Calculated properties

When tetragonal Ag2AuLa5 (I4/mcm) is calculated with r2SCAN, the average La Bader charge is 0.98 e, the average Ag Bader charge is -1.39 e and the average Au Bader charge is -2.13 e.
When rhombohedral C2MoTaV (R3m) is calculated with PBEsol, the formation energy is -0.44 eV per atom.
We ran r²SCAN + spin-orbit coupling on p-type conduction in orthorhombic Cs2O3Pb (Cmcm) (remark: The holes are so heavy that they may hop rather than move in bands, which the calculation assumes) and found that its thermoelectric power (TEP) at 900 K with doping of 1e+18 per cubic centimetre is 879 μV K⁻¹, its thermoelectric power (TEP) at 900 K with doping of 1e+19 per cubic centimetre is 681 μV K⁻¹, its thermoelectric power (TEP) at 900 K with doping of 1e+20 per cubic centimetre is 483 μV K⁻¹ and its thermoelectric power (TEP) at 900 K with doping of 1e+21 per cubic centimetre is 287 μV K⁻¹.
When Sc4Ru2ZnSn (R-3m) is calculated with r2SCAN, the Sc–Zn nearest-neighbor distance is 2.76 Å, the Sc–Ru nearest-neighbor distance is 2.79 Å and the Sc–Sn nearest-neighbor distance is 2.90 Å.
We ran HSE03+SOC on tetragonal AgFLi2O4S (P-42m) and found that its mean atomic volume is 12.0 Å³ per atom.
When monoclinic F7K3Sr (Cm) is calculated with r2SCAN, the shortest F–F distance is 1.97 Å, the Sr–F nearest-neighbor distance is 2.34 Å and the K–F nearest-neighbor distance is 2.59 Å.
When CsPuVSe4 (P21/m) is calculated with r²SCAN+rVV10, the Pu magnetic moment is 4.91 μ_B and the V magnetic moment is 0.94 μ_B.
When IrN (F-43m) is calculated with PBEsol (remark: doubtful: two programs disagree under PBEsol), the refractive index at 589 nm is 2.670, the optical extinction coefficient at a wavelength of 589 nm is 4.499, the refractive index at 193 nm is 1.100 and the optical extinction coefficient at a wavelength of 193 nm is 1.376.
When tetragonal Al2Pd5U (I4/mmm) is calculated with r2SCAN, the mean atomic volume is 16.1 Å³ per atom.
We ran r2SCAN on monoclinic Ga4MgO7 (C2/c) (temperature: 600 K) and found that its frequency at 50% cumulative lattice thermal conductivity for 100 nm grains is 88 cm^-1 and its frequency at 90% cumulative lattice thermal conductivity for 100 nm grains is 262 cm^-1.
We ran r2SCAN on monoclinic AuCuPt2 (C2/m) and found that its principal EFG component Vzz at the Cu site is -1.47 ×10²¹ V/m², its quadrupole asymmetry parameter for copper is 0.35, its magnitude of CQ(Cu) is 7.83 MHz and its highest ν_NQR(Cu) is 4.00 MHz.
When trigonal BaHMgSb (P3m1) is calculated with optB88-vdW, the electron band mass is 0.29 m_0.